Computed values

According to DFT (r2SCAN), tetragonal BaSrRhO4 (I4mm, #107) has an E_f of -2.17 eV per atom.

At the HSE06+D3 level, GaSnS3 (P-3m1) shows a total magnetic moment per atom of 0.00 μB/atom.